Sr2Zn2As3 in C2/m, monoclinic
functional: N12
volume of the conventional unit cell (Z = 4): 648.1 Å³